Computed values

r2SCAN+rVV10 run on HfWMoC₂N₂H₂ [P3m1, no. 156] finished: cell volume V = 85.41 Å³, number of atoms in the cell = 9